{"compound": "V2Ir2GeSi", "space_group": "Pm, #6", "method": "r²SCAN", "formation energy [eV/atom]": -0.65}